Simulation summary

trigonal ZrVI₆ in No. 162, Te(I), 1-in-18 replacement by HSE06+D3(BJ) (remark: not the ground state; doubtful: it includes the strain energy of another functional's geometry) -> substitutional energy 1.91 eV
tetragonal VW₃Cr₄ in No. 123, Ti(V), 1-in-4 replacement by r²SCAN -> substitutional energy 0.16 eV
trigonal HfZr₂SnS₈ in No. 156, Br(S) (site 1 of 8), 1-in-24 replacement by revTPSS (remark: doubtful: it includes the strain energy of another functional's geometry) -> substitutional energy 0.24 eV
monoclinic Hf₃S₂SeTe₃ in No. 8, Ta(Hf) (next to 2 S, 1 Se and 3 Te), 1-in-9 replacement by HSE06+D3(BJ) (remark: doubtful: it includes the strain energy of another functional's geometry) -> substitutional energy 2.35 eV
trigonal SrZnO₂ in No. 152, P(O), 1-in-18 replacement by vdW-DF2 (remark: doubtful: it includes the strain energy of another functional's geometry) -> substitutional energy 5.01 eV
tetragonal Ag₃Al₅ in No. 115, Zn(Ag) (next to 4 Ag and 8 Al), 1-in-12 replacement by HSE06 -> substitutional energy 0.08 eV
wurtzite-stannite Ag₂HgSnSe₄, Bi(Ag), 1-in-8 replacement by r²SCAN (remark: doubtful) -> substitutional energy 0.86 eV
triclinic Hf₂Zr₃Se₇Te₃ in No. 1, As(Se) (site 4 of 7), 1-in-14 replacement by rVV10 -> substitutional energy 1.54 eV
trigonal RhGe₄ in No. 152, Al(Ge) (site 1 of 3), 1-in-24 replacement by r²SCAN -> substitutional energy -0.69 eV
CuAuSn in I4/mmm, Pd substituting for Cu, 1 in 10 by GGA-PBEsol -> substitutional energy -0.65 eV
Rh2O3(II)-type Al₂O₃, Te(Al), 1-in-16 replacement by GGA-PBEsol -> substitutional energy 9.61 eV
LaPdGa in P31m, Zn substituting for Ga, 1 in 9 by r2SCAN+SOC (remark: doubtful: it includes the strain energy of another functional's geometry) -> substitutional energy 0.53 eV